compound, space group, functional, result
Sn2P2Te5, P-3m1, BEEF-vdW, conventional cell volume 268.8 Å³; number of atoms in the cell 9
aluminum monosulfide (AlS), P6_3/mmc, optPBE-vdW, unit-cell volume 180.4 Å³; number of formula units Z 4
PtS3TeV, P3m1, rVV10, cell volume 128.6 Å³; number of formula units Z 1
Cl4H2OSe, P1, r²SCAN+D4, cell volume (8 atoms) 167.8 Å³
NaY2Se3, P63/mmc, DFT-r2SCAN, cell volume V 302.6 Å³; number of formula units Z 2
CCr3F3O, Imm2, r²SCAN+rVV10, unit cell volume 170.2 Å³; number of formula units Z 2
BaNbO6SrZr, P4mm, SevenNet-0 (machine-learned potential), unit cell volume (Z = 1) 145.8 Å³
Bi2Se2S, Pnma, DFT-r2SCAN, cell volume V (20 atoms) 577.3 Å³
AsIn4NP2, R3m, DFT-PBEsol, unit cell volume (hexagonal axes) 560.9 Å³; number of formula units Z 3; volume per atom 23.37 Å³
NbWSe2Te2, P3m1, r²SCAN+rVV10, volume of the unit cell (6 atoms) 143.1 Å³
lanthanum dialuminide (LaAl2), P4/nmm, DFT-r2SCAN, volume of the unit cell (Z = 2) 146.7 Å³
B2 HfRu, -, vdW-DF2, unit cell volume 36.28 Å³; number of formula units Z 1
Au2InLaO4, P-3m1, DFT-HSE06, cell volume (8 atoms) 137.5 Å³; volume per atom 17.18 Å³
In3Mg3Ni2Zn, P-62m, optPBE-vdW, cell volume V 164.3 Å³; number of atoms in the cell 9; volume per atom 18.25 Å³
Ba6Hf3TaMoTcO18, Pm, DFT-r2SCAN, cell volume V (Z = 1) 422.1 Å³; volume per atom 14.07 Å³
Co2Er3Ga9, Immm, DFT-r2SCAN, conventional cell volume 469.0 Å³; number of formula units Z 2; volume per atom 16.75 Å³
2H-tin(IV) sulfide, P-3m1, BEEF-vdW, unit cell volume 76.86 Å³; number of formula units Z 1; volume per atom 25.62 Å³
AgCdS2Tl, P2/c, DFT (LDA), unit-cell volume 236.3 Å³; number of formula units Z 2
AgLaPd5S8Th, Pmmm, DFT-r2SCAN, volume of the unit cell 631.0 Å³; number of atoms in the cell 32
Ga2Al3As5, Imm2, GFN1-xTB (tight binding), unit-cell volume (20 atoms) 451.8 Å³
GaLiNbRh, F-43m, WC, volume of the unit cell 225.9 Å³; number of atoms in the cell 16
β-tellurium dioxide, Pbca, r²SCAN+D4, unit cell volume (Z = 8) 370.1 Å³
Sr2V2O7, C2/m, vdW-DF2, unit cell volume 385.6 Å³; number of atoms in the cell 22; volume per atom 17.53 Å³
HRbSe3Si, C2/m, r²SCAN+rVV10, unit-cell volume 605.3 Å³; number of formula units Z 4
S2Se4TiW2, P3m1, DFT (LDA), conventional cell volume 174.5 Å³; number of formula units Z 1; volume per atom 19.39 Å³
Ca4NPTe, Cmcm, DFT-r2SCAN, unit cell volume 676.1 Å³; number of formula units Z 4; volume per atom 24.15 Å³
AuF6FeRb2, C2/m, r²SCAN+U, cell volume V (Z = 2) 347.2 Å³
OTe5Zn6, P31m, MACE-MPA-0 (machine-learned potential), cell volume V (Z = 1) 308.0 Å³
Fr2Ga2OSb2, C2/m, DFT-r2SCAN, cell volume V 449.5 Å³; number of atoms in the cell 14
Al2ClI2P, I-42d, DFT-r2SCAN, cell volume V (96 atoms) 2992 Å³
HfZrNb2N4, Cmmm, DFT-r2SCAN, volume of the unit cell 180.4 Å³; number of atoms in the cell 16
MnNiF4, Cmmm, CHGNet 0.3.0 (machine-learned potential), conventional cell volume 151.3 Å³; number of formula units Z 2